First-principles data

Cd4TeSe2S [I-42m] | HSE06 + spin-orbit coupling | undoped electrical conductivity over relaxation time at 900 K: 0.00062 ×10¹⁸ per Ω m s
Rh3Al [P4/mbm], at the lattice parameters of Pd3Al | GGA-PBEsol | phonon resistivity ρph perpendicular to c at T = 300 K: 26.61 uOhm cm | phonon-limited resistivity along the c axis at 300 K: 18.54 uOhm cm | electron-phonon interaction constant lambda: 0.378 | electronic mean free path at T = 300 K: 4.560 nm
La2Rh7P4 [Pmn2_1] | r²SCAN | dNN(Rh–P): 2.24 Å | dNN(La–P): 3.02 Å
Cu2MoSe4 [I-42m] | r²SCAN | powder SHG coefficient: 61.1 pm/V | maximum SHG coefficient d for parallel pump and harmonic polarizations: 83.5 pm/V | Miller coefficient: 0.162 pm/V